Computed values

formula & symmetry & functional & remark & net magnetic moment [μB/formula unit] \\
\hline
MgTiBr$_{6}$ & No. 148 & r²SCAN+rVV10 & - & 0.00 \\
Ru$_{2}$Co & No. 15 & LDA & - & 0.00 \\
Mg$_{2}$WO$_{5}$ & No. 63 & HSEsol & - & 0.00 \\
Th$_{5}$AsSe$_{4}$ & No. 71 & PBEsol & - & 0.00 \\
L12 PuPt$_{3}$ & - & HSE12s & doubtful & 4.21 \\
Ta$_{3}$Ir$_{4}$Ga & No. 12 & LDA & - & 0.00 \\
PbBiGaHf$_{2}$Ti$_{3}$O$_{16}$ & No. 2 & r²SCAN+rVV10 & - & 0.00 \\
FeSc$_{2}$Te$_{4}$ & No. 12 & r²SCAN+rVV10 & - & 0.00 \\